DFT results

crystal & space group & system & functional & result \\
\hline
PbCuP2O7 & P21/c & - & r2SCAN & specific heat cv at 298 K 0.416 kJ/(kg K) \\
IrBiSb & P-1 & Sb_Bi (q = 0), periodic cell with 36 atoms & ωB97X & calculated largest gap near EF 4.614 eV; calculated HOMO-LUMO energy gap ΔEHL 4.614 eV \\
LaZnZr2N4 & Cmcm & - & r2SCAN & Zr 4d orbital occupancy per atom 2.3; occupied Zr 4d band center relative to the Fermi level -4.62 eV; N 2p orbital occupancy per atom 4.2; occupied N 2p band center relative to the Fermi level -4.65 eV \\
Ti6AgBi2 & P-62m & - & r2SCAN & compression modulus 105 GPa \\
Rb3BiPu2Te6 & C2/m & - & r2SCAN+rVV10 & volume 39 Å3/atom \\
Rh4Bi4Se3S & R3 & uniaxial [11-20] strain of -0.8% & PBEsol & volume 20 Å3/atom \\
CaFe2Al3 & P4/mmm & +1.12% shear strain between [110] and [001] & r2SCAN+SOC & DOS near EF (about ±0.2 eV) 0.516 states/eV per atom; max. atomic spin moment ms 2.381 μB; largest orbital moment magnitude on any atom 0.064 μB \\
Zr3NiBi & P21/m & - & r2SCAN & ε2 at 3 eV excluding the intraband (Drude) term 15; ε2 at 5 eV excluding the intraband (Drude) term 9.5 \\
La2HfVN5 & Cmc21 & - & r2SCAN & hole eff. mass (c direction) 0.89 m_e; hole eff. mass (b direction) 1.1 m_e; hole effective mass along the a axis 1.7 m_e \\
hexagonal Ru (10-11)/orthorhombic BiGaO3 (010) interface & - & - & r2SCAN+rVV10 & shortest interfacial contact distance 2.30 Å; interfacial dipole energy 2.09 eV \\
BiScTe3 & R3m & - & HSE06 & calculated energy band gap 1.1 eV \\
MgHg3ZnTe5 & R3m & uniaxial [11-20] strain of +1.2% & HISS & volume 33 Å3/atom \\